When a Mn substitutional on Zn (Mn_Zn) in ZnInGaO4 (indium gallium zinc oxide) (space group Cmcm, No. 63) is calculated with HSE, the (2+/+) CTL above the VBM is 0.11 eV, the (2+/+) CTL below the CBM is 2.63 eV, the (+/0) CTL above the VBM is 1.09 eV and the (+/0) CTL below the CBM is 1.65 eV.
When Sr on La's site next to Zr on La's site in hexagonal La2O3 (space group P-3m1) is calculated with PBE0 (remark: the host may rearrange around Sr_La–Zr_La(-1)), the (0/-) CTL above the VBM is 5.25 eV and the (-/2-) CTL above the VBM is 5.38 eV.